DFT results

## WPt2Ni intermetallic, (100)-oriented slab, about 10 Å thick ({110} on the underlying tetragonal axes), with Pd for the outermost Ni
PBEsol+DMFT results
electronic heat capacity coefficient: 6.328 mJ/(mol K²)

## vanadium carbide (V2C) (No. 166)
PBEsol+DMFT results
electronic heat capacity coefficient: 8.355 mJ/(mol K²)
measured: VC0.5 (alloy, orthorhombic, Pbcn): Sommerfeld coefficient 2.27 mJ/(mol K²)

## ScAlRu2 (Fm-3m)
DFT (r2SCAN) results
direction-averaged CLTE at 300 K: 8.903 ppm/°C
Grüneisen constant γ at 300 K: 1.828
Cp (300 K): 95.60 J/(mol K)
entropy at 298.15 K: 118.08 J/(mol K)

## ScH2Br (No. 14)
r2SCAN+rVV10, harmonic, at constant volume results
lattice specific heat at 298 K in the harmonic approximation (r2SCAN): 54.4 J/(mol K)

## cobalt germanide (CoGe) (No. 62)
PBEsol+DMFT results
electronic heat capacity coefficient: 5.448 mJ/(mol K²)

## magnesium indium nitride (Mg4In2N) (No. 141)
DFT (r2SCAN) results
constant-volume heat capacity at 50 K: 39.9 J/(mol K)
constant-volume heat capacity at 100 K: 92.4 J/(mol K)
constant-volume heat capacity at 200 K: 140.7 J/(mol K)
constant-volume heat capacity at 298 K: 156.8 J/(mol K)
constant-volume heat capacity at 600 K: 170.1 J/(mol K)
constant-volume heat capacity at 1000 K: 172.9 J/(mol K)

## AgIn2 intermetallic
DFT (r2SCAN) results
volume change vs. the unreacted elements: -3.84 %
formation enthalpy ΔH_f: -12.63 kJ/mol
E(compound) − E(competing phases): -4.83 kJ/mol

## Sr3PCl3 (No. 221)
DFT (PBEsol) results
lowest optical phonon frequency at Γ (imaginary shown as negative): 57.79 cm^-1
orientationally averaged electronic relative permittivity ε_r,∞: 4.429
direction-averaged CLTE at 300 K: 12.13 ppm/°C
Grüneisen constant γ at 300 K: 1.032
Cp (300 K): 169.40 J/(mol K)
entropy at 298.15 K: 276.22 J/(mol K)

## BaCa4Zn5 (P4/mmm)
DFT (r2SCAN) results
hull distance: 43 meV per atom
E_coh: 1.98 eV atom⁻¹
density of states at the Fermi level: 0.62 per eV per atom
γ_band: 14.5 mJ/(mol K²)
theoretical density: 3.98 g cm⁻³

## nickel aluminum silicide (Ni15Al4Si) (No. 123)
DFT (r2SCAN) results
hull distance: 1 meV per atom
E_coh: 4.87 eV atom⁻¹
density of states at the Fermi level: 0.58 per eV per atom
γ_band: 27.4 mJ/(mol K²)
theoretical density: 7.78 g cm⁻³

## titanium vanadium nitride (TiV2N) (No. 129), (100) slab, 4.5 Å film
PBEsol+DMFT results
electronic heat capacity coefficient: 13.716 mJ/(mol K²)

## ScHfNiRh intermetallic (No. 216)
DFT (r2SCAN) results
hull distance: 97 meV per atom
E_coh: 5.81 eV atom⁻¹
density of states at the Fermi level: 0.75 per eV per atom
γ_band: 7.04 mJ/(mol K²)
theoretical density: 9.75 g cm⁻³
formation energy per atom including spin-orbit coupling: -0.695 eV atom⁻¹

## Ba8AsN4 (No. 12)
r2SCAN+rVV10 results
hull distance: 60 meV per atom
E_coh: 3.85 eV atom⁻¹
density of states at the Fermi level: 0.17 per eV per atom
γ_band: 5.1 mJ/(mol K²)
theoretical density: 4.78 g cm⁻³

## La2Hf2O5S2 (No. 139)
DFT (r2SCAN) results
constant-volume heat capacity at 50 K: 44 J/(mol K)
constant-volume heat capacity at 100 K: 118 J/(mol K)
constant-volume heat capacity at 200 K: 197 J/(mol K)
constant-volume heat capacity at 298 K: 230 J/(mol K)
constant-volume heat capacity at 600 K: 261 J/(mol K)
constant-volume heat capacity at 1000 K: 270 J/(mol K)

## Zr5AgBi3 (P63/mcm)
DFT (r2SCAN) results
hull distance: 0.0 meV per atom
E_coh: 4.67 eV atom⁻¹
density of states at the Fermi level: 0.46 per eV per atom
γ_band: 9.72 mJ/(mol K²)
theoretical density: 9.74 g cm⁻³
formation energy per atom including spin-orbit coupling: -0.396 eV atom⁻¹

## lead chromium fluoride (Pb2CrF7) (No. 14)
r2SCAN+U results
constant-volume heat capacity at 50 K: 67 J/(mol K)
constant-volume heat capacity at 100 K: 127 J/(mol K)
constant-volume heat capacity at 200 K: 192 J/(mol K)
constant-volume heat capacity at 298 K: 218 J/(mol K)
constant-volume heat capacity at 600 K: 241 J/(mol K)
constant-volume heat capacity at 1000 K: 246 J/(mol K)

## Nb2PdSn (Immm)
DFT (r2SCAN) results
hull distance: 15 meV per atom
E_coh: 5.37 eV atom⁻¹
density of states at the Fermi level: 0.72 per eV per atom
γ_band: 6.80 mJ/(mol K²)
theoretical density: 9.67 g cm⁻³
formation energy per atom including spin-orbit coupling: -0.315 eV atom⁻¹

## Ir2RhCo2 intermetallic (No. 63)
PBEsol+DMFT results
electronic heat capacity coefficient: 35.420 mJ/(mol K²)

## Hf2TiPd4As4 (Pm)
DFT (r2SCAN) results
hull distance: 14 meV per atom
E_coh: 4.93 eV atom⁻¹
density of states at the Fermi level: 0.13 per eV per atom
γ_band: 3.3 mJ/(mol K²)
theoretical density: 9.72 g cm⁻³
formation energy per atom including spin-orbit coupling: -0.806 eV atom⁻¹

## HfZrIn2 intermetallic (No. 65)
DFT (r2SCAN) results
hull distance: 3 meV per atom
E_coh: 4.56 eV atom⁻¹
density of states at the Fermi level: 0.55 per eV per atom
γ_band: 5.24 mJ/(mol K²)
theoretical density: 9.58 g cm⁻³
formation energy per atom including spin-orbit coupling: -0.349 eV atom⁻¹

## ZrNi2Al5 intermetallic (No. 139)
PBEsol+DMFT results
electronic heat capacity coefficient: 5.976 mJ/(mol K²)

## HfTaFe2Ga10 intermetallic (No. 139)
PBEsol+DMFT results
electronic heat capacity coefficient: 16.53 mJ/(mol K²)

## potassium lanthanum palladium oxide (KLaPdO3) (No. 12)
DFT (r2SCAN) results
constant-volume heat capacity at 50 K: 29.4 J/(mol K)
constant-volume heat capacity at 100 K: 70.2 J/(mol K)
constant-volume heat capacity at 200 K: 111.6 J/(mol K)
constant-volume heat capacity at 298 K: 128.4 J/(mol K)
constant-volume heat capacity at 600 K: 143.4 J/(mol K)
constant-volume heat capacity at 1000 K: 147.6 J/(mol K)

## MgAg5Al2 (I4/mmm)
DFT (r2SCAN) results
hull distance: 34 meV per atom
E_coh: 2.98 eV atom⁻¹
density of states at the Fermi level: 0.21 per eV per atom
γ_band: 4.08 mJ/(mol K²)
theoretical density: 7.65 g cm⁻³